[r2SCAN] TaNi9Ga2 (P4/mmm): occupation n_4p per Ga atom = 2.5, occupied Ga 4p band centre relative to E_F = -4.33 eV
[r2SCAN] ThP4O12 (P-1): calculated SOC-corrected minimum direct gap = 5.96 eV
[r2SCAN+U] Rb3NiF7 (P4/mbm): formation enthalpy = -2.50 eV atom⁻¹
[r2SCAN+rVV10 shifted to the HSE06 gap] Ba2NdPaAs4 (P2/m) (remark: 4f levels left out): calculated absorption onset energy minus bandgap = 0.26 eV, lowest photon energy with direct absorption coefficient α_dir ≥ 10 μm⁻¹ = 1.23 eV, direct absorption coefficient at 589 nm = 36 per μm, limiting efficiency of a 0.5-micrometre-thick solar cell based on the direct absorption spectrum = 8.1 %
[r2SCAN] zircon-type HfSiO4, defect pair of Al at the Si position and antisite Si on the Hf sublattice (Al(Si)–Si(Hf)) (remark: Al_Si–Si_Hf(+1) can rearrange into a lower defect; Al_Si–Si_Hf can rearrange into a lower defect; the host may rearrange around Al_Si–Si_Hf(+1); the host may rearrange around Al_Si–Si_Hf(+2)): (+2/+1) thermodynamic transition level above the valence band edge = -0.57 eV
[PBEsol] Ti3Co13 (P-6m2): magnetic moment = 0.90 μ_B/atom
[r2SCAN] LiAuCl4 (C2/c): EFG V_zz (Li) = -0.055 ×10²¹ V/m², Li quadrupolar coupling magnitude = 0.053 MHz, highest Li NQR frequency = 0.027 MHz
[r2SCAN] TiMnCoSi (F-43m): α_e = 0.391, stabilisation energy of the electron polaron = 21 meV, electron polaron mass = 2.3 m_e, hole Fröhlich coupling constant = 0.207, hole-polaron binding energy E_b = 11 meV, polaron mass for holes = 0.69 m_e